Compound  Symmetry  Functional  Result
LuHCl  P4/nmm  r2SCAN+rVV10  magnetization M 0.00 μB per atom
TlCdF3  Pm-3m  r2SCAN, averaged at 300 K  average hole effective mass 1.07 m0